Calculated properties

Q: What does hybrid DFT (HSE06) give for the nickel interstitial (Ni(i)) in a-Nb2O5 (remark: this method missed its lab check; a learned potential made the glass; only 2 of 6 sites gave a value)?
A: The standard deviation over sites of the vertical charge transition level above the VBM, charge 0 to +1 is 0.19 eV.

Q: What does hybrid DFT (HSE06) give for Ti on Si's site in amorphous HfSiO4 (remark: this method missed its lab check; a learned potential made the glass)?
A: The standard deviation over sites of the vertical charge transition level above the VBM, charge -1 to 0 is 0.38 eV and the standard deviation over sites of the vertical charge transition level above the VBM, charge -2 to -1 is 0.90 eV.

Q: What does hybrid DFT (HSE06) give for a germanium-for-titanium substitution (GeTi) in a-SrTiO3 (remark: this method missed its lab check; a learned potential made the glass; only 3 of 6 sites gave a value)?
A: The standard deviation over sites of the vertical charge transition level above the VBM, charge +1 to 0 is 0.16 eV.

Q: What does hybrid DFT (HSE06) give for a tantalum-for-zirconium substitution (TaZr) in a-Zr2Al2O7 (remark: this method missed its lab check; a learned potential made the glass)?
A: The standard deviation over sites of the vertical charge transition level above the VBM, charge 0 to +1 is 0.26 eV and the standard deviation over sites of the vertical charge transition level above the VBM, charge -1 to 0 is 0.31 eV.

Q: What does hybrid DFT (HSE06) give for a rhenium-for-silicon substitution (ReSi) in a-SiO2 (remark: this method missed its lab check; a learned potential made the glass; HSE06 spreads holes too much in silica; often inside a band)?
A: The standard deviation over sites of the vertical charge transition level above the VBM, charge +1 to +2 is 0.15 eV.

Q: What does hybrid DFT (HSE06) give for interstitial Ag in amorphous Al2O3 (remark: this method missed its lab check; a learned potential made the glass; only 3 of 6 sites gave a value; often inside a band)?
A: The standard deviation over sites of the vertical charge transition level above the VBM, charge +1 to +2 is 0.12 eV.

Q: What does hybrid DFT (HSE06) give for a palladium-for-indium substitution (PdIn) in a-InGaZnO4 (remark: this method missed its lab check; a learned potential made the glass; often inside a band)?
A: The standard deviation over sites of the vertical charge transition level above the VBM, charge 0 to +1 is 0.12 eV and the standard deviation over sites of the vertical charge transition level above the VBM, charge 0 to -1 is 0.29 eV.

Task: estimate the hybrid DFT (HSE06) result for a niobium-for-scandium substitution (NbSc) in a-Sc2O3 (remark: this method missed its lab check; a learned potential made the glass; only 3 of 6 sites gave a value).
Answer: standard deviation over sites of the vertical charge transition level above the VBM, charge -1 to 0 0.12 eV